Computed values

Task: estimate the r²SCAN result for FrInPb (space group P4/nmm, No. 129).
Answer: volume 41.6 Å³/atom

Q: What does r²SCAN give for Sr2CeBiO6 (space group P21/c, No. 14)?
A: The volume is 15.8 Å³/atom.

Q: What does r²SCAN give for Ca2Mn3CuGe4 (space group P-4m2, No. 115)?
A: The volume is 18.5 Å³/atom.

Q: What does r2SCAN+rVV10 give for HfTe2 (space group P63mc)?
A: The volume is 31.4 Å³/atom.